DFT results

Compound & Symmetry & Theory & Result \\
\hline
Lu2S3 & R-3c & hybrid DFT (HSE06) & electronic permittivity 5.45; refractive index 2.33; birefringence 0.010; reflectance below the gap 0.160; electronic polarisability 16.9 Å³ per formula unit \\
K2Zr(IO3)6 & R-3 & DFT (r2SCAN) & electronic permittivity 3.82; ionic permittivity 11.1; refractive index 1.95; birefringence 0.005; reflectance below the gap 0.104; electronic polarisability 50.3 Å³ per formula unit \\